Task: estimate the r2SCAN with HSE06 band edges result for the F_O defect in Bi2TeO6 [P21/c, monoclinic] (Wyck. 4e, frac. coords [0.26, 0.78, 0.1]).
Answer: emission width at 300 K (hole capture at charge -1) 0.69 eV